DFT results

| Compound | Space group | Method | Curie temp. [K] | Mean-field ordering temperature [K] | Paramagnetic Curie–Weiss temperature [K] | Spin wave (SW) bandwidth WSW [meV] |
|---|---|---|---|---|---|---|
| trigonal NiBiTeO6 | P-31c | DFT (r2SCAN) | 205 | 241 | 241 | 185 |